Calculated properties

| compound | symmetry | method | remark | result |
|---|---|---|---|---|
| Pd7ScSi2 | I4/mmm | r2SCAN | - | magnetic moment per formula unit 0.00 μB |
| InNi2Co11 | P4/nmm | r2SCAN | the magnetic order is undecided | total magnetic moment 21.33 μB/formula unit |
| Li17Nb3Rh2Te8 | P4/nmm | PBEsol | - | total spin moment 0.00 μB per formula unit |
| RuSn3KF3 | Pm-3m | r2SCAN+rVV10 | - | magnetic moment 0.00 μB per formula unit |
| Ni2Co2Ru | C2/m | HSEsol | another spin order may be lower | magnetic moment 7.04 μB/formula unit |
| SrCuP2O7 | P21/c | r2SCAN | - | total spin moment 0.00 μB/formula unit |
| Ni3S2Br2 | P63mc | r2SCAN+rVV10 | - | total magnetic moment per formula unit 0.00 μB |
| Ba2MgCl6 | C2/m | r2SCAN+rVV10 | - | total spin moment 0.00 μB per formula unit |